According to r²SCAN, In5 Pd6 Sn1 (Cmmm) has a convex hull distance ΔE_hull of 35 meV atom⁻¹, an atomisation energy per atom of 3.85 eV per atom, a Fermi-level density of states of 0.32 per eV per atom, a γ_bare of 9.1 mJ/(mol K²), a D_calc of 10.46 g cm⁻³ and an E_form (SOC) of -0.522 eV per atom.
According to r²SCAN, La5ZnSi2 (I4/mcm) has a convex hull distance ΔE_hull of 25 meV atom⁻¹, an atomisation energy per atom of 4.32 eV per atom, a Fermi-level density of states of 0.75 per eV per atom, a γ_bare of 14.24 mJ/(mol K²) and a D_calc of 5.86 g cm⁻³.
At the r²SCAN level, Co2 Pd1 Zr6 (Immm) shows a convex hull distance ΔE_hull of 63 meV atom⁻¹, an atomisation energy per atom of 5.54 eV per atom, a Fermi-level density of states of 0.89 per eV per atom, a γ_bare of 18.90 mJ/(mol K²) and a D_calc of 7.36 g cm⁻³.
According to r²SCAN, Cu2 Ni1 Zn6 (P-3m1) has a convex hull distance ΔE_hull of 62 meV atom⁻¹, an atomisation energy per atom of 2.46 eV per atom, a Fermi-level density of states of 0.22 per eV per atom, a γ_bare of 4.77 mJ/(mol K²) and a D_calc of 8.37 g cm⁻³.
At the r²SCAN level, Ru1 Y3 Zn8 (R3m) shows a convex hull distance ΔE_hull of 82 meV atom⁻¹, an atomisation energy per atom of 2.86 eV per atom, a Fermi-level density of states of 0.40 per eV per atom, a γ_bare of 11.3 mJ/(mol K²) and a D_calc of 7.14 g cm⁻³.
According to r²SCAN, Ba2Ag4Zn3In (P-4m2) has a convex hull distance ΔE_hull of 67 meV atom⁻¹, an atomisation energy per atom of 2.47 eV per atom, a Fermi-level density of states of 0.47 per eV per atom, a γ_bare of 11.0 mJ/(mol K²) and a D_calc of 6.98 g cm⁻³.
According to r²SCAN, Au6 Ni1 Zn3 (P2_1/m) has a convex hull distance ΔE_hull of 54 meV atom⁻¹, an atomisation energy per atom of 3.08 eV per atom, a Fermi-level density of states of 0.35 per eV per atom, a γ_bare of 8.2 mJ/(mol K²), a D_calc of 15.19 g cm⁻³ and an E_form (SOC) of -0.128 eV per atom.
At the r²SCAN level, Ag2 Au3 Sn2 (C2/m) shows a convex hull distance ΔE_hull of 88 meV atom⁻¹, an atomisation energy per atom of 3.23 eV per atom, a Fermi-level density of states of 0.33 per eV per atom, a γ_bare of 5.39 mJ/(mol K²), a D_calc of 12.24 g cm⁻³ and an E_form (SOC) of -0.012 eV per atom.
According to r²SCAN, In5 Sn1 Y6 (Immm) has a convex hull distance ΔE_hull of 80 meV atom⁻¹, an atomisation energy per atom of 3.93 eV per atom, a Fermi-level density of states of 0.47 per eV per atom, a γ_bare of 13.3 mJ/(mol K²), a D_calc of 6.39 g cm⁻³ and an E_form (SOC) of -0.608 eV per atom.
At the r²SCAN level, β-LaNiSb3 shows a convex hull distance ΔE_hull of 8 meV atom⁻¹, an atomisation energy per atom of 3.97 eV per atom, a Fermi-level density of states of 0.27 per eV per atom, a γ_bare of 3.20 mJ/(mol K²), a D_calc of 7.48 g cm⁻³ and an E_form (SOC) of -0.721 eV per atom.
At the r²SCAN level, Co1 In3 Lu8 (P6_3mc) shows a convex hull distance ΔE_hull of 0.0 meV atom⁻¹, an atomisation energy per atom of 4.28 eV per atom, a Fermi-level density of states of 0.14 per eV per atom, a γ_bare of 4.1 mJ/(mol K²) and a D_calc of 10 g cm⁻³.
At the r²SCAN level, Fe2 Sb1 Y6 (Immm) shows a convex hull distance ΔE_hull of 100 meV atom⁻¹, an atomisation energy per atom of 4.30 eV per atom, a Fermi-level density of states of 0.62 per eV per atom, a γ_bare of 13.14 mJ/(mol K²), a D_calc of 5.34 g cm⁻³ and an E_form (SOC) of -0.238 eV per atom.
According to r²SCAN, Cu1 La2 Pd4 Sn3 (P-4m2) has a convex hull distance ΔE_hull of 36 meV atom⁻¹, an atomisation energy per atom of 4.55 eV per atom, a Fermi-level density of states of 0.57 per eV per atom, a γ_bare of 13.4 mJ/(mol K²), a D_calc of 8.56 g cm⁻³ and an E_form (SOC) of -0.752 eV per atom.
At the r²SCAN level, Al1 In1 Mg1 Sc1 (Pmmm) shows a convex hull distance ΔE_hull of 33 meV atom⁻¹, an atomisation energy per atom of 3.32 eV per atom, a Fermi-level density of states of 0.30 per eV per atom, a γ_bare of 2.84 mJ/(mol K²) and a D_calc of 4.34 g cm⁻³.
At the r²SCAN level, Pt1 S2 Sc6 Se3 (C2/m) shows a convex hull distance ΔE_hull of 57 meV atom⁻¹, an atomisation energy per atom of 5.43 eV per atom, a Fermi-level density of states of 0.52 per eV per atom, a γ_bare of 14.6 mJ/(mol K²), a D_calc of 5.40 g cm⁻³ and an E_form (SOC) of -1.814 eV per atom.
According to r²SCAN, Ag1 Co1 Se2 (C2/m) has a convex hull distance ΔE_hull of 15 meV atom⁻¹, an atomisation energy per atom of 3.41 eV per atom, a Fermi-level density of states of 0.05 per eV per atom, a γ_bare of 0.44 mJ/(mol K²) and a D_calc of 6.72 g cm⁻³.